DFT results

ZnGeTeO<sub>6</sub> in P312, #149 | r2SCAN+rVV10 | total spin moment 0.00 μB/formula unit
BiIrO<sub>4</sub> in C2/c, #15 | r2SCAN meta-GGA | total spin moment 0.00 μB/formula unit